Task: estimate the r2SCAN+rVV10 result for low-temperature germanium disulfide in #43 (at T = 300 K).
Answer: median speed of heat-carrying phonons along the highest-κ direction 1.5 km s⁻¹ and median relaxation time of heat-carrying phonons along the highest-κ direction 7.3 ps

Q: What does DD-RSH-CAM with spin-orbit coupling give for Ba2TeBr2 in P-3m1?
A: The calculated energy band gap is 4.33 eV.

Task: estimate the HSE06 + SOC result for mobile electrons in BiAuSeS in #160.
Answer: peak thermoelectric power factor per relaxation time at 300 K 2.8 ×10¹⁰ W/(m K² s), peak thermoelectric power factor per relaxation time at 600 K 8.0 ×10¹⁰ W/(m K² s) and peak thermoelectric power factor per relaxation time at 900 K 14 ×10¹⁰ W/(m K² s)

Task: estimate the r2SCAN + SOC result for hole carriers in SrZn(SeO₄)₂ in #148 (remark: The holes are so heavy that they may hop rather than move in bands, which the calculation assumes).
Answer: thermoelectric power at 900 K and a carrier density of 1e+18 cm⁻³ 894 uV/K, thermoelectric power at 900 K and a carrier density of 1e+19 cm⁻³ 696 uV/K, thermoelectric power at 900 K and a carrier density of 1e+20 cm⁻³ 498 uV/K and thermoelectric power at 900 K and a carrier density of 1e+21 cm⁻³ 299 uV/K

Task: estimate the r2SCAN+U result for TiTaO₄ in #109.
Answer: sum of the 0 K compliance matrix elements S11 and S12 2.64 1/TPa, S13 at 0 K -1.15 1/TPa and S33 at 0 K 3.84 1/TPa

Experiment gives Zr0.8Y0.2O1.9 (alloy, Fm-3m) a refractive index of 1.93 (film, visible range, approximate, packing density about 0.90, transmittance and reflectance fit).
Q: What does r2SCAN shifted to the HSE06 gap give for Y₂Zr₈O₁₉ in #115?
A: The ordinary refractive index at 589 nm is 2.21 and the refractive index nc at 589 nm is 2.16.

Task: estimate the r2SCAN+rVV10 result for Cs₄Ga₂Se₅ in #2 (at T = 300 K).
Answer: lattice thermal conductivity κL 0.37 W m-1 K-1, lattice thermal conductivity without isotope scattering 0.37 W m-1 K-1, phonon thermal conductivity for a grain size of 100 nm 0.33 W m-1 K-1, phonon thermal diffusivity 0.33 mm²/s, volumetric heat capacity at constant volume 1.13 MJ/(m³ K) and heat-capacity-weighted anharmonic phonon linewidth as a percentage of frequency 5.3

Q: What does r2SCAN give for Ca3AsClBr2 in P4/mmm?
A: The volume per atom is 28.8 A^3/atom.